HSE run on Sn2C [I-4m2] finished: DOS near E_F (about ±0.2 eV) = 0.293 states/eV per atom
HSE run on NiV5 [P2/m] finished: DOS near E_F (about ±0.2 eV) = 0.805 states/eV per atom
HSE run on ZnPdIrCa2 [Imm2], (100)-oriented surface, 8.3 Å film (remark: doubtful) finished: DOS near E_F (about ±0.2 eV) = 0.260 states/eV per atom
HSE run on InBa5 [P4/mmm] finished: DOS near E_F (about ±0.2 eV) = 1.179 states/eV per atom, arithmetic mean of the Voigt and Reuss shear moduli = 7.32 GPa, Hill-averaged Young's modulus = 17.79 GPa, elastic stiffness c11 = 25.24 GPa, elastic stiffness c12 = 0.96 GPa, elastic stiffness c13 = 6.86 GPa
GGA-PBEsol run on Fe4Ir [I4/m] finished: DOS near E_F (about ±0.2 eV) = 0.961 states/eV per atom, spin polarisation in the vicinity of the Fermi level = 3.35 %, maximum local spin moment = 2.425 μB, orbital moment of the most magnetic element = 0.089 μB
r²SCAN run on CrWN2 [Pmm2] finished: DOS near E_F (about ±0.2 eV) = 0.637 states/eV per atom, avg. Fermi velocity v_F = 3.266 10⁵ m/s
r²SCAN run on InBiO2 [P63/mmc], -3.6% biaxial strain in the (11-20) plane, other dimensions held finished: DOS near E_F (about ±0.2 eV) = 0.127 states/eV per atom, strain-induced change in total energy = 44.13 meV per atom, mean in-plane normal stress in the tension-positive convention = -12.86 GPa
r²SCAN run on Sr2IrPt3Tl4 [P-4m2] finished: DOS near E_F (about ±0.2 eV) = 0.421 states/eV per atom
HSE12 run on HfScTe4 [P2/m] finished: DOS near E_F (about ±0.2 eV) = 0.288 states/eV per atom
rev-vdW-DF2 run on Ga2InBSb4 [R3m], at 4 GPa finished: DOS near E_F (about ±0.2 eV) = 0.086 states/eV per atom
BLYP run on CuPd [R-3m] finished: DOS near E_F (about ±0.2 eV) = 0.507 states/eV per atom, avg. Fermi velocity v_F = 5.778 10⁵ m/s
vdW-DF-cx run on BaSrPdAg [Amm2] finished: DOS near E_F (about ±0.2 eV) = 0.498 states/eV per atom, avg. Fermi velocity v_F = 5.123 10⁵ m/s
r²SCAN run on GaCoFeV [F-43m], +1.6% uniaxial strain along [001], other dimensions held (remark: doubtful) finished: DOS near E_F (about ±0.2 eV) = 0.682 states/eV per atom, avg. Fermi velocity v_F = 2.101 10⁵ m/s, spin polarisation in the vicinity of the Fermi level = 30.97 %, maximum local spin moment = 1.344 μB, strain-induced change in total energy = 1.917 meV per atom, stress along the uniaxial loading direction (positive for tension) = 3.327 GPa
TM run on Sr2FeO2F2 [I4/mmm], -2.4% uniaxial strain along [110] finished: DOS near E_F (about ±0.2 eV) = 0.256 states/eV per atom, spin polarisation in the vicinity of the Fermi level = -74.38 %, maximum local spin moment = 3.101 μB
r²SCAN run on PdFeSb4 [P2_1/c], (001)-oriented surface, 6.4 Å film finished: DOS near E_F (about ±0.2 eV) = 0.470 states/eV per atom, spin polarisation in the vicinity of the Fermi level = -6.31 %, maximum local spin moment = 2.271 μB
r²SCAN+SOC run on TaSiC2 [Cm], (010) surface, 4.9 Å film finished: DOS near E_F (about ±0.2 eV) = 0.189 states/eV per atom
r²SCAN run on AuIr2Zr [P4/mmm], +2% uniaxial strain along [001] finished: DOS near E_F (about ±0.2 eV) = 0.766 states/eV per atom, avg. Fermi velocity v_F = 3.326 10⁵ m/s, strain-induced change in total energy = 4.804 meV per atom, stress along the uniaxial loading direction (positive for tension) = 4.561 GPa
HSEsol run on MnCuGa [P63/mmc] finished: DOS near E_F (about ±0.2 eV) = 0.319 states/eV per atom, spin polarisation in the vicinity of the Fermi level = -41.41 %, maximum local spin moment = 4.143 μB
r²SCAN run on Sc6CSb [R-3], on the lattice of Ti6CSb finished: DOS near E_F (about ±0.2 eV) = 0.835 states/eV per atom
AM05 run on FeTi3 [Immm] finished: DOS near E_F (about ±0.2 eV) = 1.115 states/eV per atom, avg. Fermi velocity v_F = 2.277 10⁵ m/s
r²SCAN+SOC run on MoTiS4 [R3m], -2.4% uniaxial strain along [1-100], other dimensions held finished: DOS near E_F (about ±0.2 eV) = 0.229 states/eV per atom
r²SCAN run on Pt7ZrSi2 [I4/mmm], (100)-oriented surface, 4.0 Å film finished: DOS near E_F (about ±0.2 eV) = 0.612 states/eV per atom
r²SCAN+SOC run on AgCu2 [I4/mmm] finished: DOS near E_F (about ±0.2 eV) = 0.270 states/eV per atom
WC run on AgPd4 [R-3m] finished: DOS near E_F (about ±0.2 eV) = 1.631 states/eV per atom
GGA-PBEsol run on Ti6GeSi2 [P-62m] finished: DOS near E_F (about ±0.2 eV) = 0.611 states/eV per atom
MS2 run on MoTiGeSi3 [C2] finished: DOS near E_F (about ±0.2 eV) = 0.353 states/eV per atom
r²SCAN run on Mo2TiS5Se [Cm], on the lattice of Hf2TiS5Se finished: DOS near E_F (about ±0.2 eV) = 0.343 states/eV per atom
r²SCAN run on Pt4Ir [I4/m], -2% uniaxial strain along [110] finished: DOS near E_F (about ±0.2 eV) = 1.438 states/eV per atom, strain-induced change in total energy = 4.769 meV per atom, stress along the uniaxial loading direction (positive for tension) = -5.224 GPa
r²SCAN run on A15 trivanadium silicide [Pm-3n], -1% uniaxial strain along [110] finished: DOS near E_F (about ±0.2 eV) = 1.398 states/eV per atom, strain-induced change in total energy = -0.310 meV per atom, stress along the uniaxial loading direction (positive for tension) = -0.927 GPa
r²SCAN+SOC run on CuAuBa2 [R3m] finished: DOS near E_F (about ±0.2 eV) = 0.662 states/eV per atom, avg. Fermi velocity v_F = 3.404 10⁵ m/s
MS-PBEl run on Al2GaP2As [Immm], at 10 GPa finished: DOS near E_F (about ±0.2 eV) = 0.381 states/eV per atom
r²SCAN run on Ta2Mn3Al [Cmmm], +2.4% biaxial strain in the (001) plane, other dimensions held finished: DOS near E_F (about ±0.2 eV) = 0.662 states/eV per atom, spin polarisation in the vicinity of the Fermi level = 29.93 %, maximum local spin moment = 2.313 μB